Calculated properties

1. Ag2ZrF6 (space group P4_2/mnm): r2SCAN meta-GGA energy above hull 53 meV/atom, cohesive energy 4.60 eV/atom, density 4.64 g/cm³
2. BiNbO4 (space group C2): r2SCAN meta-GGA energy above hull 105 meV/atom, cohesive energy 5.55 eV/atom, density 6.55 g/cm³, formation energy with spin-orbit coupling -2.117 eV/atom [measured: BiNbO4 (phase not stated): density 7.297 g/cm³ (from XRD lattice parameters)]
3. Ag2ThF6 (space group Immm): r2SCAN meta-GGA energy above hull 37 meV/atom, cohesive energy 4.84 eV/atom, density 6.60 g/cm³, formation energy with spin-orbit coupling -2.959 eV/atom
4. Sr2V3O9 (space group Cc): r2SCAN+U energy above hull 0.0 meV/atom, density 4.23 g/cm³
5. orthorhombic sodium perchlorate (space group Cmcm): r2SCAN meta-GGA energy above hull 66 meV/atom, cohesive energy 2.94 eV/atom, density 2.57 g/cm³ [measured: cohesive energy 2.818 eV per atom, density 2.5 g/cm³ (orthorhombic, single crystal)]
6. Ce2BiH3 (space group C2/m): r2SCAN meta-GGA energy above hull 22 meV/atom, cohesive energy 3.68 eV/atom, density 7.38 g/cm³
7. Na4FeO4 (space group P-1): r2SCAN+U energy above hull 0.0 meV/atom, density 2.96 g/cm³
8. tetragonal lanthanum orthovanadate (space group I4_1/amd): r2SCAN meta-GGA energy above hull 0.0 meV/atom, cohesive energy 6.61 eV/atom, density 4.62 g/cm³
9. KLaP2Se6 (space group P21/c): r2SCAN+rVV10 energy above hull 0.0 meV/atom, cohesive energy 3.86 eV/atom, density 4.38 g/cm³
10. KNa4SbO5 (space group C2/m): r2SCAN meta-GGA energy above hull 53 meV/atom, cohesive energy 3.63 eV/atom, density 3.38 g/cm³, formation energy with spin-orbit coupling -1.638 eV/atom
11. Li4Be3(PO4)3I (space group P-43n): r2SCAN meta-GGA energy above hull 0.0 meV/atom, cohesive energy 5.37 eV/atom, density 2.86 g/cm³, formation energy with spin-orbit coupling -2.619 eV/atom
12. TlBiHgF6 (space group P-31c): r2SCAN meta-GGA energy above hull 94 meV/atom, cohesive energy 3.17 eV/atom, density 6.60 g/cm³, formation energy with spin-orbit coupling -1.950 eV/atom
13. NdDyS3 (space group Pnma): r2SCAN meta-GGA (remark: 4f levels left out) energy above hull 0.0 meV/atom, density 5.90 g/cm³
14. C3H5N9O4 (space group P21/m): r2SCAN+rVV10 energy above hull 487 meV/atom, cohesive energy 4.35 eV/atom, density 1.99 g/cm³
15. KGaSb4 (space group Pnma): r2SCAN+rVV10 energy above hull 0.0 meV/atom, cohesive energy 2.83 eV/atom, density 5.08 g/cm³, formation energy with spin-orbit coupling -0.305 eV/atom
16. La2AgAlTe5 (space group Cmc2_1): r2SCAN+rVV10 energy above hull 40 meV/atom, cohesive energy 4.28 eV/atom, density 6.39 g/cm³, formation energy with spin-orbit coupling -1.175 eV/atom